According to r²SCAN+rVV10, PdSbTe in No. 14 has a quadrupole coupling size (Sb) of 283 MHz, a highest NQR line (Sb) of 83.9 MHz, a field gradient Vzz (Te) of -14.0 ×10²¹ V/m² and a field gradient's asymmetry (Te) of 0.73.

According to r²SCAN, Ni9Hf2Ca in No. 166 has a quadrupole coupling size (Hf) of 652 MHz and a highest NQR line (Hf) of 140 MHz.

At the r²SCAN level, La2CoGeN in P21/m shows a quadrupole coupling size (Ge) of 4.89 MHz, a highest NQR line (Ge) of 0.794 MHz, a field gradient Vzz (N) of -1.27 ×10²¹ V/m², a field gradient's asymmetry (N) of 0.40, a quadrupole coupling size (N) of 0.630 MHz and a highest NQR line (N) of 0.535 MHz.

According to r²SCAN, Ni2La2GeSi in No. 99 has a quadrupole coupling size (Ge) of 9.38 MHz, a highest NQR line (Ge) of 1.56 MHz, a field gradient Vzz (Si) of 0.53 ×10²¹ V/m² and a field gradient's asymmetry (Si) of 0.00.

According to r²SCAN, Re6Eu2S11 in No. 167 has a quadrupole coupling size (Re) of 456 MHz and a highest NQR line (Re) of 131 MHz.

At the r²SCAN level, GaCu2Ni2 in No. 12 shows a quadrupole coupling size (Cu) of 6.31 MHz, a highest NQR line (Cu) of 3.55 MHz, a field gradient Vzz (Ga) of 2.59 ×10²¹ V/m², a field gradient's asymmetry (Ga) of 0.58, a quadrupole coupling size (Ga) of 10.7 MHz and a highest NQR line (Ga) of 5.65 MHz.

At the r²SCAN level, BiGeSbO6 in No. 163 shows a quadrupole coupling size (Ge) of 7.01 MHz, a highest NQR line (Ge) of 1.17 MHz, a field gradient Vzz (Sb) of 5.51 ×10²¹ V/m², a field gradient's asymmetry (Sb) of 0.00, a quadrupole coupling size (Sb) of 72.3 MHz and a highest NQR line (Sb) of 21.7 MHz.

At the r²SCAN+rVV10 level, BaNaSbSe3 in No. 14 shows a quadrupole coupling size (Ba) of 13.8 MHz, a highest NQR line (Ba) of 7.14 MHz, a field gradient Vzz (Sb) of -22.3 ×10²¹ V/m², a field gradient's asymmetry (Sb) of 0.21, a quadrupole coupling size (Sb) of 292 MHz and a highest NQR line (Sb) of 86.9 MHz.

According to r²SCAN, Ga3CuAs2Se2 in No. 115 has a quadrupole coupling size (As) of 4.60 MHz, a highest NQR line (As) of 2.60 MHz, a field gradient Vzz (Se) of -19.2 ×10²¹ V/m² and a field gradient's asymmetry (Se) of 0.78.

At the r²SCAN level, EuRbO2 in No. 166 shows a quadrupole coupling size (O) of 0.883 MHz and a highest NQR line (O) of 0.265 MHz.

According to r²SCAN, Ga2Mg6Sr in No. 123 has a quadrupole coupling size (Ga) of 8.38 MHz and a highest NQR line (Ga) of 4.19 MHz.

According to r²SCAN+U, FeMnCuO4 in No. 91 has a quadrupole coupling size (Mn) of 10.1 MHz, a highest NQR line (Mn) of 2.84 MHz, a field gradient Vzz (Fe) of -4.58 ×10²¹ V/m² and a field gradient's asymmetry (Fe) of 0.33.

At the r²SCAN level, VCuTe2 in No. 11 shows a quadrupole coupling size (V) of 2.26 MHz and a highest NQR line (V) of 0.458 MHz.

According to r²SCAN, In2Zn2Ag4Mg3 in No. 164 has a quadrupole coupling size (In) of 46.7 MHz and a highest NQR line (In) of 7.79 MHz.

According to r²SCAN+rVV10, Bi5Ti3Cs in No. 191 has a quadrupole coupling size (Ti) of 36.0 MHz and a highest NQR line (Ti) of 7.63 MHz.

At the r²SCAN+rVV10 level, C16H19IO3S in No. 2 shows a quadrupole coupling size (I) of 1793 MHz and a highest NQR line (I) of 538 MHz.